Calculated properties

| crystal | symmetry | case | functional | remark | result | expt. |
|---|---|---|---|---|---|---|
| In₀.₂₅Al₀.₁₈₇₅Ga₀.₅₆₂₅As/In₀.₃₇₅Al₀.₄₃₇₅Ga₀.₁₈₇₅As₀.₇₅P₀.₂₅ interface grown on GaAs(001) | - | - | HSE06 with spin–orbit coupling | - | electron barrier from the first layer into the second 0.220 eV; hole barrier from the first layer into the second 0.245 eV; computed first layer's gap 1.26 eV; computed second layer's gap 1.73 eV | - |
| tetragonal In₂Al₂NAs₃ | P-4m2, tetragonal | - | PET-OMat-S (machine-learned potential) | - | volume 23 Å³ per atom | - |
| orthorhombic Na₂Mg₂RuH₈ | Pbam, orthorhombic | - | DFT-r2SCAN | - | nearest neighbours (Ru–H) 1.69 Å; nearest neighbours (Mg–H) 1.91 Å; nearest neighbours (Na–H) 2.28 Å | - |
| tetragonal CuIn₃P₂Te₂ | P-4m2, tetragonal | temperature: 600 K | r2SCAN+rVV10 | - | frequency below which heat is carried (50%) 36 cm-1; frequency below which heat is carried (90%) 82 cm-1 | - |
| monoclinic Ba₂Ga₂Sn₃ | C2/m, monoclinic | - | DFT-r2SCAN | - | states at the Fermi level 0.34 per eV per atom | - |
| Sr5AuZn2 | I4/mcm | - | DFT-r2SCAN | - | colour CIELAB (L*) 85; colour CIELAB (a*) -3; colour CIELAB (b*) 3; colour CIELAB (C*) 5 | - |
| tetragonal SrIrSn₃ | I4mm, tetragonal | - | DFT-r2SCAN | - | states at the Fermi level per eV per atom of its element (Sr 4d) 0.22; states at the Fermi level per eV per atom of its element (Ir 5d) 0.38; states at the Fermi level per eV per atom of its element (Sn 5s) 0.052; states at the Fermi level per eV per atom of its element (Sn 5p) 0.26 | - |
| GaAl7N8 | Cm | (001) surface, ending in Al2N2 over Al2N2 and Al2N2, from the bulk band edges | DFT-r2SCAN | - | surface electron affinity 1.7 eV | - |
| PdSn4 | P4/nbm | - | DFT-r2SCAN | - | permittivity at 633 nm (ε1) -22; permittivity at 633 nm (ε2) 26 | - |
| tetragonal Pt₅InSn | P4/mmm, tetragonal | - | DFT-r2SCAN | - | electrons per atom (filled shells, Sn 5s) 1.4; band centre from the Fermi level (filled shells, Sn 5s) -8.13 eV; electrons per atom (filled shells, Sn 5p) 2.7; band centre from the Fermi level (filled shells, Sn 5p) -3.79 eV | - |
| dissakisite-(La) (CaLaMgAl₂Si₃O₁₂(OH)) | - | temperature: 600 K | DFT-r2SCAN | - | frequency below which heat is carried in 100 nm grains (50%) 98 cm-1; frequency below which heat is carried in 100 nm grains (90%) 492 cm-1 | - |
| Sr2Pd2Bi | Immm | - | r2SCAN+rVV10 | - | formation energy -0.8 eV per atom | - |
| orthorhombic SnSi₂Ge₃ | Imm2, orthorhombic | - | DFT-PBEsol | without LO-TO splitting | highest zone-center phonon 396 cm⁻¹ | - |
| CaRuNiGa2 | I-4m2 | (100) surface, 6.2 Å film | MACE-MPA-0 (machine-learned potential) | - | surface energy 1.3 J/m² | - |
| Al2O3 | R-3 | (11-23) surface | DFT-r2SCAN | - | surface energy 1.6 J/m² | Al2O3 (phase not stated): mean surface energy = 0.905 J/m² (face) |
| Sr₂In₂O₅ (100) [Ima2]/ZnAl₂Te₄ (100) [I-4] | - | - | r2SCAN+rVV10 | - | work of separation 1.54 J/m²; shortest distance across 1.71 Å; interface dipole -0.49 eV | - |